| Crystal | Space group | Case | Functional | Remark | Result |
|---|---|---|---|---|---|
| ErNi4As2 | P42/mnm | - | r²SCAN | - | ω<sub>p</sub> 2.9 eV; v<sub>F</sub>,rms 0.27 ×10⁶ m/s; ω<sub>log</sub> 17 meV; root-mean-square phonon energy ħω_2 weighted by electron–phonon coupling 20 meV; λ⟨ω²⟩ 94 meV²; energy below which phonons contribute 50% of the EPC constant λ 18 meV |
| Ra<sub>2</sub>B<sub>2</sub>O<sub>5</sub> | P-1, no. 2 | - | r²SCAN | - | second-order elastic constant C<sub>45</sub> 4.3 GPa; second-order elastic constant C<sub>46</sub> 5.1 GPa; second-order elastic constant C<sub>56</sub> 3.5 GPa |
| Cs<sub>2</sub>Ag<sub>2</sub>HfTe<sub>4</sub> | C222, no. 21 | - | r2SCAN+rVV10 | - | band center ε_5s − E<sub>VBM</sub> of occupied Te states -10.67 eV; per-atom electron population of the occupied Te(5p) states 4.8; band center ε_5p − E<sub>VBM</sub> of occupied Te states -1.98 eV |
| Mo<sub>5</sub>O<sub>12</sub> | Pbcn, no. 60 | - | r2SCAN+U | - | bulk modulus 44 GPa |
| Ta<sub>5</sub>Si<sub>3</sub>O | P6<sub>3</sub>/mcm, no. 193 | - | r²SCAN | - | E<sub>form</sub> -0.83 eV/atom |
| Ca<sub>4</sub>ThIr | I4/m, no. 87 | - | r²SCAN | - | shear modulus 17 GPa; E 42 GPa |
| SrAg4Al4 | I4/m | - | r²SCAN | - | absorptive part of the interband relative permittivity at 0.5 eV 15; absorptive part of the interband relative permittivity at 0.75 eV 23; absorptive part of the interband relative permittivity at 1 eV 35; absorptive part of the interband relative permittivity at 1.25 eV 44; absorptive part of the interband relative permittivity at 1.5 eV 39; absorptive part of the interband relative permittivity at 2 eV 29 |
| Hg4Te3S | P-4m2 | - | r2SCAN + SOC | The undoped crystal's own electrons and holes change the coefficient by 10 μV/K or more up to 10¹⁹ per cm³ at 300 K, up to 10²⁰ at 600 K and up to 10²⁰ at 900 K, and the second set's often at heavier doping and lower temperature too. Those values, of which some even have their sign reversed, hang on the gap, and on giving electrons and holes the same relaxation time. r2SCAN usually makes a gap too narrow | S (undoped, 300 K) -54 uV/K; S (undoped, 600 K) -58 uV/K; S (undoped, 900 K) -58 uV/K |
| Mn<sub>2</sub>GaC | R-3m, no. 166 | - | r²SCAN | - | E<sub>form</sub> -0.14 eV/atom |
| BaRuIrGe<sub>2</sub> | I-4m2, no. 119 | - | r²SCAN | - | volume-normalized absorption cross section of a small nanosphere in water (400–700 nm) 15 μm²/μm³; volume-normalized absorption cross section of a small nanosphere in water (700–1350 nm) 6.7 μm²/μm³ |
| GaPO<sub>3</sub>S | P1, no. 1 | - | r²SCAN | - | Ga-site V<sub>zz</sub> -4.62 ×10²¹ V/m²; η<sub>Q</sub>(Ga) 0.60; size of the Ga NMR quadrupolar coupling C<sub>Q</sub> 19.1 MHz; highest ν<sub>NQR</sub>(Ga) 10.1 MHz; P-site V<sub>zz</sub> 1.02 ×10²¹ V/m²; η<sub>Q</sub>(P) 0.76 |
| Tl2Sn2S3 | C2/c | (100) surface, ending in S over TlSn | r2SCAN+rVV10 | - | surface relaxation Δz of the outer S atoms (relative to the slab center, outward positive) 0.10 Å |